Calculated properties

1. tantalum molybdenum chloride (TaMoCl$_{7}$) (P4$_{2}$/mmc): r²SCAN+rVV10 net moment per formula unit 0.00 μB
2. intermetallic Th$_{2}$Au$_{2}$Sn (P4/mbm): DFT-r2SCAN net moment per formula unit 0.00 μB
3. TaCoRuZn (F-43m): DFT-r2SCAN net moment per formula unit 0.00 μB
4. GaAlS3 (C2/m): HSE06+D3 net moment per formula unit 0.00 μB
5. CrCs$_{4}$SeS$_{3}$ (Cm): DFT-r2SCAN (remark: another spin order may be lower) net moment per formula unit 2.00 μB
6. Sc2AlH2 (P-3m1): DFT-r2SCAN net moment per formula unit 0.00 μB
7. CsTeF7 (Cmcm): DFT-PBE net moment per formula unit 0.00 μB
8. intermetallic LiMg$_{2}$Ga$_{2}$ (P4/mbm): DFT-r2SCAN net moment per formula unit 0.00 μB
9. GeSi$_{7}$ (P$\bar{4}$3m): DFT-HSE06 net moment per formula unit 0.00 μB
10. intermetallic HfIrCoIn (Imm2): vdW-DF2 (remark: another spin order may be lower) net moment per formula unit 1.01 μB
11. cesium scandium neptunium telluride (Cs$_{2}$Sc$_{2}$NpTe$_{6}$) (C2/m): r²SCAN+rVV10 net moment per formula unit 0.00 μB
12. AlSn3Sb3 (Pnma): r²SCAN+rVV10 net moment per formula unit 0.00 μB
13. PrBS$_{3}$ (C2/c): DFT-r2SCAN (remark: 4f moments left out) net moment per formula unit 0.00 μB
14. manganese telluride (MnTe$_{5}$) (Cmmm): r²SCAN+rVV10 net moment per formula unit 0.00 μB
15. intermetallic Ba$_{5}$Pd$_{2}$Ga (I4/mcm): DFT-r2SCAN net moment per formula unit 0.49 μB
16. Y2Co3Sn5 (Cmc21): DFT-r2SCAN net moment per formula unit 0.00 μB
17. lithium magnesium indium telluride (LiMg$_{2}$InTe$_{4}$) (I$\bar{4}$2m): r²SCAN+rVV10 net moment per formula unit 0.00 μB
18. B1 gadolinium monoarsenide: DFT (LDA) net moment per formula unit 6.97 μB
19. Fe$_{4}$PbTeO$_{9}$ (Pmc2$_{1}$): DFT-r2SCAN net moment per formula unit 0.00 μB
20. strontium tin nitride (SrSnN$_{2}$) (R$\bar{3}$m): PBE0 net moment per formula unit 0.00 μB
21. CrFCl$_{2}$ (Immm): LDA+U (remark: other calculations of this phase find no net moment) net moment per formula unit 3.0 μB
22. Hf$_{2}$N$_{2}$S (P$\bar{3}$m1): DFT-HSE06 net moment per formula unit 0.00 μB
23. AgSbS2 (Fdd2): r²SCAN+rVV10 net moment per formula unit 0.00 μB
24. cobalt aluminum germanide (Co$_{6}$Al$_{5}$Ge) (Cmmm): DFT-HSE06 (remark: other calculations of this phase find no net moment) net moment per formula unit 3.57 μB
25. maximum microcline (AlKSi$_{3}$O$_{8}$): DFT-PBEsol net moment per formula unit 0.00 μB
26. Al$_{2}$ZnGeAs$_{4}$ (I$\bar{4}$): r²SCAN+rVV10 net moment per formula unit 0.00 μB
27. tungsten molybdenum oxide (W$_{2}$MoO$_{7}$) (P1): r²SCAN+U+rVV10 (remark: the magnetic order is undecided) net moment per formula unit 1.67 μB
28. intermetallic NaGa$_{2}$ (P4/nmm): DFT-PBE net moment per formula unit 0.00 μB
29. Mg$_{15}$PbSb$_{8}$N$_{24}$ (P1): r²SCANh net moment per formula unit 0.00 μB
30. nickel boride (Ni$_{21}$B$_{20}$) (C2/m): DFT-r2SCAN net moment per formula unit 0.00 μB
31. MgMnNbVO6 (R3): DFT-r2SCAN net moment per formula unit 3.0 μB
32. potassium titanium telluride (K$_{8}$Ti$_{9}$Te$_{18}$) (Cm): r²SCAN+rVV10 (remark: the magnetic order is undecided) net moment per formula unit 8.00 μB